According to r²SCAN+SOC, elpasolite Cs2NaGdBr6 has a Gd orbital magnetic moment (spin quantization axis along a) of 0.016 Bohr magnetons.

At the GAM level, Zn_Ni in Ni3CuS8 (R-3) (1 of 6 replaced) (remark: doubtful: the cells may be in different spin or electronic states, so their differences needn't come from the stated change) shows a DOS near EF (about ±0.4 eV) of 0.477 states/eV per atom.

According to PBEsol, Mn2RuGa (P4/mmm) (at a pressure of 2 GPa) has a net magnetic moment μ of 0.00 μ_B/atom. Experiment gives Mn2RuGa (C1b, F-43m) a saturation moment per atom of 0.1 μB (cubic film).

According to r²SCAN+rVV10, C14H8CdN4O4 (P21/c) has an average QTAIM atomic volume of Cd of 15.1 Å3, an average QTAIM atomic volume of C of 9.2 Å3, an average QTAIM atomic volume of O of 16.2 Å3, an average QTAIM atomic volume of N of 13.0 Å3 and an average QTAIM atomic volume of H of 5.5 Å3.

At the r²SCAN+U level, RbCe(CO3)2 (C2/c) shows an electron effective mass at 14° from the normal to the bc plane of 38 m0.

At the r²SCAN+rVV10 level, YAu2InSe5 (P63/mmc) shows a calculated band gap Eg of 0.00 eV.

At the vdW-DF2 level, GdVO4 (I41/amd) (remark: in its own antiferromagnetic order) shows a net magnetic moment μ of 0.00 μ_B/atom.

At the HSE06+SOC level, CuAlZrS4 (Imma) shows a S (undoped, τ ∝ 1/DOS, 600 K) of -684 μV K⁻¹ and a S (undoped, τ ∝ 1/DOS, 900 K) of -462 μV K⁻¹.

At the HSE06 level, Sc2AlN3 (I4/mmm) (under uniaxial strain of +2.25% in the [001] direction) shows an a-axis length of 3.093 Å, a unit-cell edge length c of 13.28 Å, a mass density of 4.153 g cm⁻³, a mean nearest-neighbor separation of 2.125 Å, a shortest bond length from Al to its first coordination sphere of 2.108 Å and a distance from Al to its farthest first-shell neighbor of 2.187 Å.

At the HSE06 level, orthorhombic perovskite BiInO3 (Pna21) ((010) plane strained biaxially by +1.5%, remaining dimensions unchanged) shows a wavenumber of the lowest-lying optical phonon at the Brillouin zone centre (negative if imaginary) of -50.00 1/cm.

According to r²SCAN+D3(BJ), a sheet of PtTe2 (C2/m) (1 layer) has an energy of cleavage of 0.42 J/m².

According to r²SCAN+rVV10, Tl2SnTe5 (I4/mcm) has a bulk modulus B0 of 27 GPa.

According to r²SCAN+SOC, tetragonal KN3 has a spin-splitting energy ΔE (VB) of 0.00 meV, a spin-splitting parameter α of the valence band of 0.00 eV Å, a spin splitting ΔCB of 0.00 meV and a spin-splitting coefficient αCB of 0.00 eV Å.

At the HSE06 level, CrMnP2 (Pmn21) shows a calculated band gap Eg of 0.00 eV.

According to r²SCAN+U shifted to the HSE06 gap, FrMoF6 (Immm) has a calculated absorption threshold measured from the band-gap energy of 3.42 eV, an E_onset (direct absorption, α = 10/μm) of 5.80 eV, an optical absorption coefficient for vertical transitions at a wavelength of 589 nm of 0.00 per μm and an ideal solar conversion efficiency of a 0.5 micron thick PV cell without phonon-assisted absorption of 0.2 %.

According to SevenNet-l3i5 (machine-learned potential), Ba5CaGa2O2 (I4/mmm) has a volume per atom of 31.6 Å³/atom.